NbNaOH<sub>3</sub> (P-1, triclinic)
functional: PBE
cell volume V: 143.2 Å³
number of atoms in the cell: 12
volume per atom: 11.93 Å³

BeHg<sub>3</sub>Te<sub>2</sub>Cl<sub>4</sub> (Cc, monoclinic)
functional: r²SCAN+rVV10
cell volume V (40 atoms): 1117 Å³

hR24-WB<sub>3</sub>
functional: PBEsol
conventional cell volume (hexagonal axes, Z = 6): 217.7 Å³
volume per atom: 9.069 Å³

ZrTa<sub>2</sub>Si<sub>2</sub>C<sub>5</sub> (P3m1, trigonal)
functional: PBEsol
conventional cell volume (Z = 1): 128.6 Å³

Mn<sub>2</sub>La<sub>2</sub>KO<sub>7</sub> (I4/mmm, tetragonal)
functional: r²SCAN
unit cell volume (24 atoms): 302.6 Å³
volume per atom: 12.61 Å³

PbSiO<sub>3</sub> (Pm-3m, cubic)
functional: AFQMC
volume of the conventional unit cell: 50.38 Å³
number of atoms in the cell: 5

HgMnRbCsF<sub>6</sub> (F-43m, cubic)
functional: PBE
unit cell volume (Z = 4): 866.3 Å³

Zr<sub>4</sub>HfSe<sub>10</sub> (R-3m, rhombohedral)
functional: PET-MAD-S 1.6 (machine-learned potential)
cell volume V (hexagonal axes): 1006 Å³
number of formula units Z: 3

Fr8Pd4Sb3As (Imm2)
functional: PBEsol
cell volume (32 atoms): 1281 Å³
volume per atom: 40.04 Å³

AlInS<sub>3</sub> (P6<sub>3</sub>/mmc, hexagonal)
functional: PET-OMat-S (machine-learned potential)
conventional cell volume: 210.9 Å³
number of atoms in the cell: 10
volume per atom: 21.09 Å³

Mg3NbAu4 (P4/mmm)
functional: r²SCAN
unit-cell volume: 139.2 Å³
number of formula units Z: 1

cubic Na<sub>3</sub>SbS<sub>4</sub>
functional: HSE06
cell volume (Z = 2): 373.3 Å³